{"compound": "Mn-Co-Ga compound Mn₂Co₄Ga", "space_group": "R-3m", "method": "r2SCAN", "total magnetic moment per atom [μB per atom]": 1.64}
{"compound": "Zr₂AlSi₂ (zirconium aluminum silicide)", "space_group": "C2/c", "method": "r2SCAN", "σ_abs/V for a small spherical nanoparticle in water at λ = 400–700 nm [μm²/μm³]": 12, "σ_abs/V for a small spherical nanoparticle in water at λ = 700–1350 nm [μm²/μm³]": 5.3}
{"compound": "Pd-Au-Ag compound Pd₃Au₃Ag", "space_group": "P6₃/m", "method": "PBEsol", "elastic tensor component C33 [GPa]": 273.8, "elastic tensor component C44 [GPa]": 34.06, "Poisson's ratio (Voigt–Reuss–Hill average)": 0.379, "polycrystalline longitudinal sound velocity [km/s]": 3.958, "polycrystalline transverse sound velocity [km/s]": 1.749, "θD from the mean sound velocity [K]": 233.7}
{"compound": "Zr₂Ni₂Pd₂InAl", "space_group": "P-4m2", "method": "r2SCAN", "remark": "metallic, and in good metals electrons carry most of the heat", "bulk/shear modulus ratio": 4.12, "longitudinal speed of sound [km/s]": 4.96, "shear wave velocity [km/s]": 2.12, "average acoustic velocity [km/s]": 2.40, "Debye temperature [K]": 283, "amorphous limit of the lattice thermal conductivity [W/(m K)]": 0.81}
{"compound": "Pd₃S (palladium sulfide)", "space_group": "Cmcm", "method": "r2SCAN", "volume per atom [Å³ per atom]": 15.8}
{"compound": "SrMg2Sb2", "space_group": "P-3m1", "method": "diffusion Monte Carlo on cohesion (with LDA's fixed nodes, against r²SCAN+rVV10)", "cohesive energy correction ΔE_coh from diffusion quantum Monte Carlo [eV per atom]": -0.21}
{"compound": "TlBa₂BiO₆ (thallium barium bismuth oxide)", "space_group": "C2/m", "method": "r2SCAN", "calculated band gap [eV]": 0.28}
{"compound": "CdSiAs₂(101)/AgGaS₂(101) interface", "method": "r²SCAN+rVV10", "work of separation [J/m²]": 0.68, "smallest atom-to-atom distance between the two slabs [Å]": 2.40, "interface dipole barrier [eV]": -1.31}
{"compound": "K₈ThMo₆O₂₄ (potassium thorium molybdenum oxide)", "space_group": "P-1", "method": "r2SCAN", "electron occupation of the 3p subshell per potassium atom": 6.0, "K 3p-band center vs. VBM (occupied states) [eV]": -10.72, "electron occupation of the 6d subshell per thorium atom": 1.3, "Th 6d-band center vs. VBM (occupied states) [eV]": -2.83, "electron occupation of the 5f subshell per thorium atom": 0.6, "Th 5f-band center vs. VBM (occupied states) [eV]": -1.65}
{"compound": "monoclinic Al₂O₃(100)/DyCl₃(001) heterointerface", "method": "r²SCAN+rVV10 with HSE06 band edges", "remark": "4f levels left out", "VBO (film − the substrate) [eV]": 0.84, "CBO (film − the substrate) [eV]": 2.70}
{"compound": "Ti₂PdIrSiGe", "space_group": "Pm", "system": "superlattice, 1/1 stacking", "method": "r2SCAN", "ρ [g/cm³]": 9.159, "average nearest-neighbor distance ⟨dNN⟩ [Å]": 2.496, "cell length a [Å]": 6.344, "lattice constant b [Å]": 3.827, "lattice constant c [Å]": 7.394, "β (conventional cell) [°]": 90.04}
{"compound": "CsLiHgTe₂ (cesium lithium mercury telluride)", "space_group": "I-4m2", "system": "lithium vacancy, in the growth regime where the defect forms most readily", "method": "r²SCAN+rVV10 with HSE06 band edges", "remark": "further charges may be stable", "defect formation energy at the valence band maximum (q = 0) [eV]": 0.76, "defect formation energy at the valence band maximum (q = -1) [eV]": 0.96}